DFT results

With r2SCAN, we obtain for Sr-åkermanite (Sr2MgSi2O7) (P-421m) an isochoric heat capacity (50 K) of 36 J/(mol K), an isochoric heat capacity (100 K) of 92 J/(mol K), an isochoric heat capacity (200 K) of 166 J/(mol K), an isochoric heat capacity (298 K) of 209 J/(mol K), an isochoric heat capacity (600 K) of 266 J/(mol K) and an isochoric heat capacity (1000 K) of 286 J/(mol K).

Calculations on TiNb2CN2 (I4/mmm) with PBEsol+DMFT yield an electronic heat capacity coefficient γ of 5.556 mJ/(mol K²).

With r2SCAN, we obtain for YZrNi8B2 (yttrium zirconium nickel boride) (P6/mmm) an energy above hull of 17 meV/atom, a cohesive energy of 5.40 eV/atom, a states at Fermi level of 0.50 per eV per atom, an unenhanced Sommerfeld coefficient of 14.2 mJ/(mol K²) and a density of 7.86 g/cm³.

Calculations on Ag4Au2Ga (P-1) with r2SCAN yield an energy above hull of 50 meV/atom, a cohesive energy of 3.07 eV/atom, a states at Fermi level of 0.29 per eV per atom, an unenhanced Sommerfeld coefficient of 4.76 mJ/(mol K²), a density of 12.35 g/cm³ and a formation energy with spin-orbit coupling of -0.048 eV/atom.

Calculations on the Nb-V-Mo compound NbVMo6 (P4/mmm) with r2SCAN yield an energy above hull of 15 meV/atom, a cohesive energy of 5.69 eV/atom, a states at Fermi level of 0.51 per eV per atom, an unenhanced Sommerfeld coefficient of 9.68 mJ/(mol K²) and a density of 9.59 g/cm³.

Calculations on HfTi2C (hafnium titanium carbide) (Cmmm) with PBEsol+DMFT yield an electronic heat capacity coefficient γ of 8.456 mJ/(mol K²).

Calculations on BaMg2Ge2 (barium magnesium germanide) (I4/mmm) with r2SCAN yield a vibrational entropy (50 K) of 20.5 J/(mol K), a vibrational entropy (100 K) of 63.5 J/(mol K), a vibrational entropy (200 K) of 132.0 J/(mol K), a vibrational entropy (298 K) of 177.5 J/(mol K), a vibrational entropy (600 K) of 262.5 J/(mol K) and a vibrational entropy (1000 K) of 325.5 J/(mol K).

Calculations on CoPd2Al8 (C2/m) with r2SCAN yield an energy above hull of 68 meV/atom, a cohesive energy of 4.23 eV/atom, a states at Fermi level of 0.26 per eV per atom, an unenhanced Sommerfeld coefficient of 6.8 mJ/(mol K²) and a density of 4.84 g/cm³.

With r2SCAN+rVV10, we obtain for Y3Sb2S (Immm) an energy above hull of 41 meV/atom, a cohesive energy of 5.28 eV/atom, a states at Fermi level of 0.29 per eV per atom, an unenhanced Sommerfeld coefficient of 4.08 mJ/(mol K²), a density of 5.62 g/cm³ and a formation energy with spin-orbit coupling of -1.666 eV/atom.

Calculations on Ti3CoS6 (titanium cobalt sulfide) (R-3) with PBEsol+DMFT yield an electronic heat capacity coefficient γ of 22.14 mJ/(mol K²). In experiments on Co0.3333TiS2 (alloy), the Sommerfeld coefficient is 30 mJ/(mol K²).

Calculations on Ba2SrRhO6 (barium strontium rhodium oxide) (C2/m) with r2SCAN yield an isochoric heat capacity (50 K) of 60 J/(mol K), an isochoric heat capacity (100 K) of 115 J/(mol K), an isochoric heat capacity (200 K) of 178 J/(mol K), an isochoric heat capacity (298 K) of 208 J/(mol K), an isochoric heat capacity (600 K) of 237 J/(mol K) and an isochoric heat capacity (1000 K) of 245 J/(mol K).

Calculations on CaYS2 (R-3m) with r2SCAN yield an energy above hull of 18 meV/atom, a cohesive energy of 5.37 eV/atom, a states at Fermi level of 0.33 per eV per atom, an unenhanced Sommerfeld coefficient of 3.16 mJ/(mol K²) and a density of 3.67 g/cm³.

With PBEsol+DMFT, we obtain for Co7Ni2Cu (P3m1) an electronic heat capacity coefficient γ of 141.8 mJ/(mol K²).

With r2SCAN, we obtain for Zr4AuC2P (P-6m2) an energy above hull of 52 meV/atom, a cohesive energy of 6.60 eV/atom, a states at Fermi level of 0.39 per eV per atom, an unenhanced Sommerfeld coefficient of 7.44 mJ/(mol K²), a density of 7.80 g/cm³ and a formation energy with spin-orbit coupling of -1.011 eV/atom.

Calculations on the Nb-Al compound Nb2Al (P42/mnm) with r2SCAN yield a vibrational entropy (50 K) of 4.5 J/(mol K), a vibrational entropy (100 K) of 22.2 J/(mol K), a vibrational entropy (200 K) of 57.3 J/(mol K), a vibrational entropy (298 K) of 83.4 J/(mol K), a vibrational entropy (600 K) of 133.2 J/(mol K) and a vibrational entropy (1000 K) of 170.7 J/(mol K).

With PBEsol+DMFT, we obtain for the Fe-Pt-Ni compound Fe6PtNi (I4/mmm) an electronic heat capacity coefficient γ of 147.28 mJ/(mol K²).

With PBEsol+DMFT, we obtain for the Ta-Nb-Mo compound TaNb2Mo3 (P2/m) (-1.5% isotropic strain within the (001) plane) an electronic heat capacity coefficient γ of 9.402 mJ/(mol K²).

With r2SCAN, we obtain for Y3Pt2Si3 (Cmcm) an energy above hull of 1 meV/atom, a cohesive energy of 5.91 eV/atom, a states at Fermi level of 0.25 per eV per atom, an unenhanced Sommerfeld coefficient of 4.72 mJ/(mol K²), a density of 7.85 g/cm³ and a formation energy with spin-orbit coupling of -1.187 eV/atom.

Calculations on the La-Ni-Ag compound La3Ni7Ag2 (R-3m) with r2SCAN yield an energy above hull of 80 meV/atom, a cohesive energy of 4.36 eV/atom, a states at Fermi level of 0.60 per eV per atom, an unenhanced Sommerfeld coefficient of 16.9 mJ/(mol K²) and a density of 8.78 g/cm³.

With self-consistent phonons (a learned potential corrected by r2SCAN, on DFT's structure as the potential relaxed it when warm), we obtain for Ag2Ga2Se3S (C2) a vibrational entropy at 300 K by SCPH in a potential corrected to r2SCAN of 312.8 J/(mol K), a vibrational free energy at 300 K by SCPH in a potential corrected to r2SCAN of -39.9 meV per atom, a volume at 300 K by SCPH in a potential corrected to r2SCAN of 24.09 Å³ per atom and an anharmonicity σ at 300 K by SCPH in a potential corrected to r2SCAN of 0.279.

Calculations on IrGe2 (I4/mcm) with r2SCAN yield an energy above hull of 152 meV/atom, a cohesive energy of 5.08 eV/atom, a states at Fermi level of 0.29 per eV per atom, an unenhanced Sommerfeld coefficient of 2.07 mJ/(mol K²), a density of 11.76 g/cm³ and a formation energy with spin-orbit coupling of -0.098 eV/atom.

With r2SCAN, we obtain for LaCo3B (Imma) an energy above hull of 116 meV/atom, a cohesive energy of 4.98 eV/atom, a states at Fermi level of 0.61 per eV per atom, an unenhanced Sommerfeld coefficient of 7.25 mJ/(mol K²) and a density of 7.38 g/cm³.

With PBEsol+DMFT, we obtain for rhombohedral V2O3 (-3% (10-10) biaxial strain, out-of-plane dimension fixed) an electronic heat capacity coefficient γ of 28.145 mJ/(mol K²).

With PBEsol+DMFT at 600 K with a fixed double counting, we obtain for the Gd-Ni-Al compound Gd2Ni2Al (Immm) a magnetic ions' share of the states at the poorer edge of the gap by DMFT, taken as 0 if there is no gap or a wide band sets it of 0.00 % and an electronic heat capacity coefficient by DMFT of 8.70 mJ/(mol K²).

With r2SCAN, we obtain for LaPtZn3 (Cmcm) an energy above hull of 24 meV/atom, a cohesive energy of 3.45 eV/atom, a states at Fermi level of 0.33 per eV per atom, an unenhanced Sommerfeld coefficient of 3.85 mJ/(mol K²), a density of 9.06 g/cm³ and a formation energy with spin-orbit coupling of -0.634 eV/atom.

With r2SCAN+U, we obtain for BaNi3FeO8 (barium nickel iron oxide) (C2/m) an isochoric heat capacity (50 K) of 31 J/(mol K), an isochoric heat capacity (100 K) of 77 J/(mol K), an isochoric heat capacity (200 K) of 174 J/(mol K), an isochoric heat capacity (298 K) of 235 J/(mol K), an isochoric heat capacity (600 K) of 296 J/(mol K) and an isochoric heat capacity (1000 K) of 315 J/(mol K).

Calculations on the Ba-Pt-Ga-Sn compound Ba2Pt4Ga3Sn (P-4m2) with r2SCAN yield an energy above hull of 48 meV/atom, a cohesive energy of 4.72 eV/atom, a states at Fermi level of 0.51 per eV per atom, an unenhanced Sommerfeld coefficient of 12.0 mJ/(mol K²), a density of 10.54 g/cm³ and a formation energy with spin-orbit coupling of -0.830 eV/atom.

With r2SCAN, harmonic, at constant volume, we obtain for ZnBeO2 (I-42d) a harmonic heat capacity at 298 K by r2SCAN of 65.6 J/(mol K).

Calculations on the Ca-La-Pd-Al compound CaLaPd4Al2 (P-6m2) with r2SCAN yield an energy above hull of 30 meV/atom, a cohesive energy of 4.55 eV/atom, a states at Fermi level of 0.50 per eV per atom, an unenhanced Sommerfeld coefficient of 9.44 mJ/(mol K²) and a density of 6.78 g/cm³.

With r2SCAN, we obtain for Sr10MgRu4O20 (strontium magnesium ruthenium oxide) (I4/m) a vibrational entropy (50 K) of 52 J/(mol K), a vibrational entropy (100 K) of 217 J/(mol K), a vibrational entropy (200 K) of 550 J/(mol K), a vibrational entropy (298 K) of 816 J/(mol K), a vibrational entropy (600 K) of 1362 J/(mol K) and a vibrational entropy (1000 K) of 1792 J/(mol K).

Calculations on Sn3TiS7Te (P3m1) with PBEsol+DMFT yield an electronic heat capacity coefficient γ of 2.94 mJ/(mol K²).

Calculations on Sc4AsSe3 (I4/mmm) with r2SCAN yield an energy above hull of 11 meV/atom, a cohesive energy of 5.11 eV/atom, a states at Fermi level of 0.45 per eV per atom, an unenhanced Sommerfeld coefficient of 8.56 mJ/(mol K²) and a density of 5.00 g/cm³.